{"formula": "Al₂MnTa", "sg": "P4mm, No. 99", "xc": "DFT (r2SCAN)", "principal component of the electric field gradient at the tantalum site [×10²¹ V/m²]": 15.2, "Ta-site field-gradient asymmetry parameter": 0.00, "Ta quadrupolar coupling magnitude [MHz]": 1163, "max. NQR freq. (Ta) [MHz]": 249, "principal component of the electric field gradient at the manganese site [×10²¹ V/m²]": -1.86, "Mn-site field-gradient asymmetry parameter": 0.00}
{"formula": "NiO₁₄P₅", "sg": "P2₁/c, No. 14", "xc": "r2SCAN+U", "formation energy [eV per atom]": -2.11}